{"compound": "monoclinic Zn3IrLa3", "space_group": "C2/m", "method": "r2SCAN", "cell volume V (28 atoms) [Å³]": 690.2}